First-principles data

| formula | symmetry | theory | result |
|---|---|---|---|
| BCu6Mg2 | #225 | PBEsol | unit cell volume (36 atoms) 444.4 Å³ |
| PtNi3 | P63/mmc | r²SCAN | unit cell volume 95.63 Å³; number of formula units Z 2 |
| Al3N16Zr10 | #166 | r²SCAN | unit cell volume (hexagonal axes, 87 atoms) 1080 Å³; volume per atom 12.41 Å³ |
| Co3IrP4Sb4 | #1 | PET-OMat-S+D3(BJ) (machine-learned potential) | unit cell volume (12 atoms) 199.0 Å³; volume per atom 16.59 Å³ |